First-principles data

r2SCAN predicts that Mn$_{2}$Co$_{2}$SiGe (Pmn2$_{1}$) has a unit-cell volume of 150.2 Å³ and a number of formula units Z of 2. r2SCAN predicts that Zr$_{6}$FeBi$_{2}$ (P$\bar{6}$2m) has a conventional cell volume of 200.9 Å³ and a number of atoms in the cell of 9. SevenNet-0+D3(BJ) (machine-learned potential) predicts that cesium strontium iodide (Pm$\bar{3}$m) has a unit cell volume (Z = 1) of 258.0 Å³ and a volume per atom of 51.60 Å³. LDA gives TiCo$_{4}$Pt (F$\bar{4}$3m) a cell volume of 275.5 Å³, a number of formula units Z of 4 and a volume per atom of 11.48 Å³.